r²SCAN predicts that Mg3Al11 in Immm, #71 has a plasma frequency of 6.97 eV, a Fermi velocity vF (rms) of 9.17 ×10⁵ m/s, a resistivity–mean free path product (ρλ) of 9.98 ×10⁻¹⁶ Ω m², a minimum plasma frequency of 6.20 eV, a Drude plasma energy (maximum over directions) of 7.35 eV and a best-axis ρλ of 9.04 ×10⁻¹⁶ Ω m².
HSE06 + SOC predicts that the InAs1−xPx (x = 0.375)/InAs heterojunction (substrate: GaSb(110)) has a conduction-band edge of InAs above that of InAs0.625P0.375 of -0.105 eV, a valence-band edge of InAs0.625P0.375 above that of InAs of -0.098 eV, a computed energy gap of InAs0.625P0.375 of 0.456 eV and a computed energy gap of InAs of 0.253 eV.
HSE gives ZnC6H2O4N2·2H2O in P-1, #2 a computed lowest direct bandgap of 3.80 eV and a computed Eg^SOC of 3.61 eV.
GGA-PBEsol gives LaPdAgSn2(100) in P4/nmm, #129 (4.6 Å thick layer) a workfunction of 4.16 eV.
r²SCAN gives K2ZrTaO6 in Fm-3m, #225 ((001) biaxial strain, ε = +0.75%) a density of electronic states g(E) within roughly 0.2 eV on either side of the Fermi level of 0.527 states/eV per atom, a ΔE vs. the undeformed cell of 1.955 meV per atom and a mean in-plane stress (negative in compression) of 2.956 GPa.
r²SCAN gives ZrMn2Ga5 in I4/mmm a K0 of 98 GPa.
HSE predicts that TlHgAs3S6 in P21/c has a computed band gap of 2.39 eV.
GAM predicts that a neutral C interstitial (C(i)) in YSc3C2S2 in P3m1, #156 (32-atom simulation cell, with respect to the elemental phases) (remark: doubtful: it includes the strain energy of another functional's geometry) has a formation energy of 1.18 eV.
r²SCAN gives BiIrS2 in R-3m, #166 a shear modulus G of 26.3 GPa, a Young's modulus of elasticity of 72.2 GPa, a ν of 0.38, a density ρ of 8.71 g cm⁻³, a bulk modulus under hydrostatic loading of 96.8 GPa and a universal anisotropy factor AU of 5.5.
r²SCAN gives FeP4 in C222_1, #20 (remark: without LO-TO splitting) a highest-frequency Γ mode without LO–TO splitting of 523 cm⁻¹.
r²SCAN gives CrFe2GaC in P4/mmm, #123 an electric field gradient Vzz at Cr of -12.3 ×10²¹ V/m², an EFG asymmetry parameter η at the Cr site of 0.01, an unsigned quadrupole coupling constant (QCC) of Cr of 44.5 MHz, a position of the highest-frequency peak in the chromium NQR spectrum of 22.2 MHz, an electric field gradient Vzz at Fe of -11.2 ×10²¹ V/m² and an EFG asymmetry parameter η at the Fe site of 0.31.
HSE06 + SOC gives the CdS/MgS1−xTex (x = 0.375) heterojunction (substrate: InP(001)) a conduction-band edge of MgS0.625Te0.375 above that of CdS of 1.394 eV, a valence-band edge of CdS above that of MgS0.625Te0.375 of -0.754 eV, a computed energy gap of CdS of 2.092 eV and a computed energy gap of MgS0.625Te0.375 of 2.732 eV.